Calculated properties

rVV10 run on xenon difluoride in I4/mmm, no. 139, +1.5% axial strain along [001] at fixed cross-section finished: electron effective mass = 1.28 m_e
DFT (r2SCAN) run on InFeV6 in Pm-3, no. 200 finished: magnetisation = 0.11 T, spin polarisation at Fermi level = -7 %
MACE-MPA-0 (machine-learned potential) run on MnRh3Al2 in P4/mmm (remark: not the ground state) finished: volume = 13.7 Å³/atom
DFT (r2SCAN) run on Ta3C2As in P6_3/mmc, no. 194 finished: formation energy = -0.61 eV/atom
DFT (r2SCAN) run on PdPt2Sb in P4/mmm, no. 123 finished: bulk modulus = 192 GPa
r²SCAN+rVV10 run on amorphous Si91C9 at 2.411 g/cm³ (remark: a learned potential made the glass; this method failed its lab check; its conductivities tend to be low) finished: Allen-Feldman thermal conductivity (100 K) = 0.430 W/(m K), Allen-Feldman thermal conductivity (150 K) = 0.575 W/(m K), Allen-Feldman thermal conductivity (200 K) = 0.659 W/(m K), Allen-Feldman thermal conductivity (250 K) = 0.709 W/(m K), Allen-Feldman thermal conductivity (400 K) = 0.774 W/(m K), Allen-Feldman thermal conductivity (500 K) = 0.792 W/(m K)
r²SCAN+rVV10 run on LiCmPo2 in R-3m finished: energy above hull = 0.0 meV/atom, cohesive energy = 3.82 eV/atom, density = 8.85 g/cm³, net moment = 0.00 μB per formula unit, formation energy with spin-orbit coupling = -1.049 eV/atom
r²SCAN+rVV10 shifted to the HSE06 gap run on CrHg2Rb2Br4 in I4/mmm, no. 139 finished: refractive index at long wavelengths = 2.20, electronic permittivity = 4.83, refractive index at 589 nm = 2.88, birefringence at long wavelengths = 0.416, birefringence at 589 nm = 1.588, onset of direct absorption at 1 per μm = 2.05 eV
r²SCAN+rVV10 run on SnLa4SbN in Cmcm, no. 63 finished: net spin moment (with spin-orbit coupling) = 1.48 μB per formula unit
DFT (r2SCAN) run on LiAg5Cl8 in I-4 finished: width of hyperbolic range = 0.00 eV, mean interband ε2 from 800 to 2500 nm = 4.0
DFT (r2SCAN) run on Rh2WMg in P4/mmm, no. 123 finished: volume = 14.8 Å³/atom
PET-MAD-S 1.6+D3(BJ) (machine-learned potential) run on AlIn3As2Sb2 in R3m, no. 160, Sn_In (next to 1 As and 3 Sb), on 1 of 12 sublattice sites finished: substitution energy = 0.45 eV
HSE06+D3(BJ) run on Sc2OS2 in Cmc2_1, no. 36 finished: bulk modulus = 120 GPa
DFT (r2SCAN) run on Ag2CaF8 in P4/mcc, no. 124 finished: highest phonon frequency = 635 cm-1, mean phonon frequency = 269 cm-1, Debye temperature of the mean phonon frequency = 516 K, widest phonon gap = 135 cm-1, zero point energy = 50.0 meV/atom, isochoric specific heat at 298 K = 0.567 J/(g K)
DFT (r2SCAN) run on PdRhFe2 in P4/mmm, no. 123 finished: interband ε2 (3 eV) = 18, interband ε2 (5 eV) = 5.9
hybrid DFT (HSE06) run on B4PAsSb2 in R3m, no. 160, -0.5% [11-20] uniaxial strain (remark: without LO-TO splitting) finished: highest zone-center phonon = 781 cm-1
r²SCAN+U+rVV10 run on CrAuI4 in C2/c, no. 15 finished: magnetisation = 0.15 T
r²SCAN+rVV10 run on Pt2BiTe3 in P-3m1, no. 164 finished: density = 10.71 g/cm³, energy above competing phases = 4 meV/atom, cohesive energy = 4.11 eV/atom, states at Fermi level = 0.40 per eV per atom
DFT (r2SCAN) run on CrTeS in F-43m, at 600 K finished: cubic forces at classical thermal displacements percent of harmonic = 28, four phonon percent of heat carrying phonons scattering = 15, tunnelling percent of conductivity = 21
HSE06+SOC run on NaCs2AsO4 in P2_1/m, no. 11, electrons in the conduction band finished: highest power factor over relaxation time (300 K) = 2.6 ×10¹⁰ W/(m K² s), highest power factor over relaxation time (600 K) = 7.4 ×10¹⁰ W/(m K² s), highest power factor over relaxation time (900 K) = 13 ×10¹⁰ W/(m K² s)
DFT (r2SCAN) run on Li2Zr(PO4)2 in P-3 finished: energy above hull = 60 meV/atom, cohesive energy = 5.73 eV/atom, density = 3.14 g/cm³
DFT (r2SCAN) run on SnAl5Ca5 in P-6m2, no. 187 finished: states at Fermi level with spin-orbit coupling = 0.37 per eV per atom
DFT (r2SCAN) run on PdIr8 in I4/mmm, no. 139 finished: electrons per atom (filled shells, Pd 4d) = 9.1, band centre from the Fermi level (filled shells, Pd 4d) = -3.92 eV, electrons per atom (filled shells, Ir 5d) = 7.8, band centre from the Fermi level (filled shells, Ir 5d) = -3.95 eV
r²SCAN+rVV10 shifted to the HSE06 gap run on RbCaLaBr6 in P-31c finished: onset of direct absorption at 1 per μm = 5.84 eV, theoretical onset above band gap = 0.09 eV, onset of direct absorption at 10 per μm = 5.99 eV, direct absorption at 589 nm = 0.00 per μm, efficiency of an ideal solar cell 0.5 μm thick by direct absorption = 0.0 %
DFT (PBEsol) run on Ag7Ni3 in C2/m, no. 12 (remark: doubtful: the average over energy may be far from the value at the Fermi level itself, and can even change the other way) finished: density of states within about 0.2 eV of the Fermi level = 0.681 states/eV per atom
r²SCAN with HSE06 band edges run on Cd2Si2AsP3 in C2, no. 5, O_As (remark: further charges may be stable) finished: emission width at 300 K (hole capture at charge -1) = 0.50 eV
DFT (PBEsol) run on RbKCa2Sb2 in P4mm (remark: doubtful) finished: hole mass (harmonic mean over directions) = 2.544 m_e
r²SCAN+rVV10 run on Y4TiSb5 in Pmma finished: formation energy = -1.10 eV/atom
hybrid DFT (HSE06) run on Mn3SbP4O16 in Pm, no. 6 finished: sizes of the largest moments within atomic spheres (Mn) = 4.22 μB
DFT (r2SCAN) run on InPdCa2 in P4/mmm, no. 123, (110) facet, 5.0 Å slab finished: surface energy = 0.63 J/m2
DFT (r2SCAN) run on PtFe3 in R-3m, no. 166 finished: states at the Fermi level per eV per atom of its element (Fe 3d) = 0.43, states at the Fermi level per eV per atom of its element (Pt 5d) = 0.30
DFT (r2SCAN) run on InHg2LiSe2S2 in P-4, no. 81 finished: electron effective mass = 0.14 m_e